r²SCAN run on trigonal LiMgAlH₆ in P321 (remark: signs depend on the cell's orientation) finished: Pockels coefficient r41 = -0.31 pm/V, Pockels coefficient r11 = -0.27 pm/V
r²SCAN run on monoclinic LaScGe₂O₇ in C2 (remark: signs depend on the cell's orientation) finished: Pockels coefficient r63 = 0.41 pm/V, Pockels coefficient r22 = -0.39 pm/V
r²SCAN and r²SCAN+rVV10 run on orthorhombic BaCaMgBi₂ in Cmc2₁ (remark: signs depend on the cell's orientation) finished: Pockels coefficient r33 = 4.35 pm/V, Pockels coefficient r51 = 0.64 pm/V, Pockels coefficient r42 = -0.31 pm/V, Pockels coefficient r13 = 0.30 pm/V, Pockels coefficient r23 = -0.27 pm/V
r²SCAN and r²SCAN+rVV10 run on Ag2Ga2Te3S in C2 (remark: signs depend on the cell's orientation) finished: Pockels coefficient r61 = 3.46 pm/V, Pockels coefficient r22 = -0.35 pm/V
r²SCAN and r²SCAN+rVV10 run on monoclinic TlSmP₂Se₆ in P2₁ (remark: signs depend on the cell's orientation) finished: Pockels coefficient r22 = -4.01 pm/V, Pockels coefficient r61 = -0.89 pm/V, Pockels coefficient r12 = -0.48 pm/V, Pockels coefficient r63 = 0.37 pm/V, Pockels coefficient r43 = -0.27 pm/V, Pockels coefficient r41 = 0.21 pm/V
r²SCAN run on tetragonal Mg₂InTaN₄ in I4̄2m (remark: signs depend on the cell's orientation) finished: Pockels coefficient r41 = 1.69 pm/V, Pockels coefficient r63 = 1.15 pm/V
r²SCAN run on monoclinic Cu₂MgSiSe₂S₂ in C2 (remark: signs depend on the cell's orientation) finished: Pockels coefficient r22 = -0.21 pm/V, Pockels coefficient r41 = -0.15 pm/V
r²SCAN and r²SCAN+U run on monoclinic Ca₂W₃O₈ in Cm (remark: signs depend on the cell's orientation) finished: Pockels coefficient r53 = 2.96 pm/V, Pockels coefficient r31 = 2.55 pm/V, Pockels coefficient r33 = 2.07 pm/V, Pockels coefficient r51 = -1.98 pm/V, Pockels coefficient r42 = -1.45 pm/V, Pockels coefficient r11 = 1.41 pm/V